Calculated properties

According to PET-OMat-S (machine-learned potential), ZrSiCSn in Pmm2 has a unit cell volume of 75.38 Å³ and a number of formula units Z of 1. At the r²SCAN level, Cd3ZnSeTe3 in R3m shows a volume of the conventional unit cell (hexagonal axes) of 766.2 Å³ and a number of formula units Z of 3. According to rigid-ion Morse (force field), TiGeO4 in Cmmm has a unit cell volume (Z = 2) of 119.1 Å³. At the HSE06 level, Li2Sr2PSb in P-6m2 shows a cell volume of 150.4 Å³, a number of atoms in the cell of 6 and a volume per atom of 25.07 Å³.